First-principles data

Ba2CrNbO6 in P6_3/mmc, temperature: 300 / Boltzmann equation in PBEsol / mean relative phonon linewidth at 300 K (BTE, PBEsol) 1.57 % / fraction of lattice thermal conductivity due to wave-like tunneling at 300 K from the Boltzmann transport equation with PBEsol 9.96 %